First-principles data

1. LaBiO2S (P3m1): r²SCAN (remark: without LO-TO splitting) top optical phonon 403 cm⁻¹
2. PbSn2S3 (P-1), neutral S vacancy (site 1 of 3), 36-atom cell, from the pure elements: HSE06 (remark: doubtful: it includes the strain energy of another functional's geometry) defect formation energy 2.00 eV
3. Ta2Nb3Ru (Cmmm): r²SCAN shear modulus 79.4 GPa, Young's modulus 212 GPa, Poisson ratio 0.33, density 12 g/cm³, hydrostatic bulk modulus 210 GPa, universal anisotropy index 0.06
4. La4Sb2N2Se (C2/m): r2SCAN+rVV10 states at the Fermi level per eV per atom of its element (La 5d) 0.14, states at the Fermi level per eV per atom of its element (La 4f) 0.024, states at the Fermi level per eV per atom of its element (Sb 5s) 0.006, states at the Fermi level per eV per atom of its element (Sb 5p) 0.27, states at the Fermi level per eV per atom of its element (N 2p) 0.037, states at the Fermi level per eV per atom of its element (Se 4p) 0.007